According to r2SCAN+rVV10 shifted to the HSE06 gap, RbKRuCl6 (space group #149) has a refractive index at 589 nm (across c) of 1.85 and a refractive index at 589 nm (along c) of 1.87.
According to DFT-HSE06, a substitutional tantalum impurity at the molybdenum site adjacent to a substitutional fluorine impurity at the sulfur site (Ta_Mo–F_S) in 2H-MoS2 (space group #194) has a transition level above valence band (0/-1) of 1.03 eV and a transition level below conduction band (0/-1) of 0.41 eV.